Calculated properties

| compound | symmetry | system | theory | result | experiment |
|---|---|---|---|---|---|
| Hg1 O3 V1 | P1̄, #2 | - | r2SCAN+rVV10 | center-to-center distance between adjacent layers in the bulk 4.01 Å; nearest atom-pair distance across the interlayer gap 2.72 Å | - |
| Bi1 Ca2 In1 O6 | P2₁/c, #14 | for T = 300 K | r2SCAN meta-GGA | frequency ω at which the normalized cumulative κ_L of 100 nm grains reaches 50% 66 cm^-1; frequency ω at which the normalized cumulative κ_L of 100 nm grains reaches 90% 309 cm^-1 | - |
| Br1 Lu1 Te1 | Pmmn, #59 | - | r2SCAN+rVV10 | average electron effective mass 0.84 m_e | - |
| Mg14 Mn1 O16 Zn1 | Pmmm, #47 | for T = 600 K | r2SCAN+U | cubic anharmonicity of the forces at classical thermal amplitudes as a percentage of the harmonic term 19; percentage contribution of four-phonon processes to the scattering of heat-carrying phonons 10 | - |
| Ag1 Hf1 Pd1 Zr1 | P4mm, #99 | - | r2SCAN meta-GGA | plasma energy ħω_p 4.23 eV; Fermi velocity v_F (rms) 5.18 ×10⁵ m/s; figure of merit ρ_0λ 14.8 ×10⁻¹⁶ Ω m²; plasma frequency along the direction where it is lowest 4.14 eV; maximum Drude plasma frequency 4.39 eV; ρ × λ (best axis) 14.0 ×10⁻¹⁶ Ω m² | - |
| (H₃O)₂GeF₆·2H₂O | P2₁/c, #14 | - | r2SCAN + spin-orbit coupling | valence-band spin splitting Δ_v 0.00 meV; valence-band spin-splitting coefficient α 0.00 eV Å; spin splitting of the conduction band 0.00 meV; spin-splitting parameter α of the conduction band 0.00 eV Å | - |
| In2 O5 P1 | P1̄, #2 | C-for-O substitution (CO), 2i site at (0.21, 0.18, 0.71) | r2SCAN with HSE06 band edges | emission FWHM at 300 K for hole capture in charge state -2 0.64 eV | - |
| BaFeO3 | Cmcm | - | r2SCAN+U | ΔE_hull 88 meV atom⁻¹; mass density 5.94 g/cm3 | BaFeO3 (perovskite type): density = 6.303 g/cm³ (X-ray cell volume) |
| (101) Al1 Cu2 Er6 surface | Immm, #71 | - | r2SCAN meta-GGA | surface energy σ 1.20 J/m2 | - |
| LaSi contact on SiGe(110) | - | - | r2SCAN with HSE06 band edges | n-type SBH 0.537 eV; p-type SBH 0.497 eV | - |
| ordered CuIn₀.₅Ga₀.₅O₂ | P3̄m1, #164 | - | r2SCAN meta-GGA | in-plane (ab) hole effective mass 2.4 m_e; c-axis hole effective mass 9.4 m_e | - |
| R-3m Th3N4(0001) on Fd-3m Si(111) | - | - | r2SCAN+rVV10 with HSE06 band edges | VBM of Th₃N₄ relative to Si -0.452 eV; CBM of Th₃N₄ relative to Si 0.667 eV | - |
| BiBr3 | C2/m | -0.5% biaxial strain in the (001) plane | rVV10 | strain energy E_s 0.155 meV atom⁻¹; average in-plane normal stress (+ tensile, − compressive) -0.142 GPa | - |
| In2 Sc1 Zr1 | P4/mmm, #123 | - | r2SCAN meta-GGA | ε″ (interband, 3 eV) 15; ε″ (interband, 5 eV) 12 | - |
| Bi1 Sb1 Te3 | P2₁/m, #11 | - | r2SCAN + spin-orbit coupling | r²SCAN energy gap with spin-orbit interaction 0.23 eV | - |
| Ge2 Mn1 Rh1 Sr1 | I4̄m2, #119 | - | r2SCAN meta-GGA | computed VBM–CBM gap 0.00 eV | - |